First-principles data

- K5(CN2)3 [Im-3m]: DFT-r2SCAN colour CIELAB (L*) 29, colour CIELAB (a*) -1, colour CIELAB (b*) -4, colour CIELAB (C*) 4
- Fe$_2$IrNi [Pmmm], Ir-193 Moessbauer spectrometry: DFT-r2SCAN isomer shift against Ir metal (Ir) 0.71 mm/s
- layered LiCoO2 [R-3m]: HSEsol lattice constant a 2.774 Å, lattice constant c 13.866 Å; vs experiment: a = 2.816, c = 14.056 Å (alpha-NaFeO2 type)
- Nd$_4$O$_7$Se$_3$Si$_2$ [I4$_1$/amd]: DFT-r2SCAN electron effective mass 1.80 electron masses